Simulation summary

## cadmium diarsenide (space group I4_122, No. 98)
r²SCAN+D4 results
m_e*: 0.22 mₑ
lab value: electron mass = 0.2 m_e

## ScAlN2 (space group P4/mmm), -1.5% uniaxial strain along [110]
DFT-PBE results
m_e*: 0.23 mₑ